Calculated properties

formula & space group & system & functional & result \\
\hline
Al2 Mg3 P4 & C2/c, no. 15 & at 3 GPa & HSE06 & onset of strong absorption (10 per μm) 3.416 eV; reflectance at 589 nm 25.84 %; refractive index at 589 nm 3.068; extinction coefficient at 589 nm 0.000; refractive index at 193 nm 1.938; extinction coefficient at 193 nm 2.916 \\
Cs2 F6 Mg1 Sr1 & P4/mmm, no. 123 & - & r²SCAN & energy above hull 76 meV/atom; cohesive energy 4.55 eV/atom; density 4.46 g/cm³ \\